DFT results

According to r²SCAN, Au3Ga (Cmcm) has an absorption of a small sphere in water (400 to 700 nm) of 16 μm²/μm³ and an absorption of a small sphere in water (700 to 1350 nm) of 2.8 μm²/μm³. According to r2SCAN+rVV10, InTe3 (Cmcm) has an absorption of a small sphere in water (400 to 700 nm) of 17 μm²/μm³ and an absorption of a small sphere in water (700 to 1350 nm) of 3.6 μm²/μm³. According to r²SCAN, TiVSi2As2 (P4mm, #99) has an absorption of a small sphere in water (400 to 700 nm) of 7.3 μm²/μm³ and an absorption of a small sphere in water (700 to 1350 nm) of 3.4 μm²/μm³. At the r²SCAN level, LaIr2P2 (I4/mmm, #139) shows an absorption of a small sphere in water (400 to 700 nm) of 20 μm²/μm³ and an absorption of a small sphere in water (700 to 1350 nm) of 7.0 μm²/μm³. At the r²SCAN level, La2Ni7Al12 (P-6, #174) shows an absorption of a small sphere in water (400 to 700 nm) of 13 μm²/μm³ and an absorption of a small sphere in water (700 to 1350 nm) of 5.6 μm²/μm³. According to r²SCAN, CaRu4Si2 (Cmmm, #65) has an absorption of a small sphere in water (400 to 700 nm) of 6.8 μm²/μm³ and an absorption of a small sphere in water (700 to 1350 nm) of 2.0 μm²/μm³. At the r²SCAN level, Pt4SnSi (R-3m) shows an absorption of a small sphere in water (400 to 700 nm) of 15 μm²/μm³ and an absorption of a small sphere in water (700 to 1350 nm) of 4.4 μm²/μm³. According to r²SCAN, La2Ir4ZnSn3 (P-4m2, #115) has an absorption of a small sphere in water (400 to 700 nm) of 16 μm²/μm³ and an absorption of a small sphere in water (700 to 1350 nm) of 5.3 μm²/μm³. According to r²SCAN, CaYGa (Cmcm, #63) has an absorption of a small sphere in water (400 to 700 nm) of 29 μm²/μm³ and an absorption of a small sphere in water (700 to 1350 nm) of 9.4 μm²/μm³. At the r²SCAN level, ScNbAl2 (P4/mmm, #123) shows an absorption of a small sphere in water (400 to 700 nm) of 16 μm²/μm³ and an absorption of a small sphere in water (700 to 1350 nm) of 6.7 μm²/μm³. At the r²SCAN level, filled skutterudite SrPt4Ge12 shows an absorption of a small sphere in water (400 to 700 nm) of 15 μm²/μm³ and an absorption of a small sphere in water (700 to 1350 nm) of 5.3 μm²/μm³. According to r²SCAN, MoMnCo2 (Fm-3m, #225) has an absorption of a small sphere in water (400 to 700 nm) of 6.8 μm²/μm³ and an absorption of a small sphere in water (700 to 1350 nm) of 2.5 μm²/μm³.